Simulation summary

With HSE12s, we obtain for In<sub>3</sub>Pu (Pm-3m) (remark: not the ground state) a cell volume (4 atoms) of 100.8 Å³.
With MACE-MPA-0 (machine-learned potential), we obtain for Na2TaNbO6 (Imm2) a cell volume of 257.6 Å³, a number of formula units Z of 2 and a volume per atom of 12.88 Å³.
With r2SCAN, we obtain for Ga<sub>3</sub>IrSc<sub>3</sub> (C2/m) a cell volume of 527.5 Å³ and a number of atoms in the cell of 28.
With MACE-MPA-0 (machine-learned potential), we obtain for La<sub>4</sub>PSTe<sub>2</sub> (P2/m) a cell volume of 241.0 Å³ and a number of atoms in the cell of 8.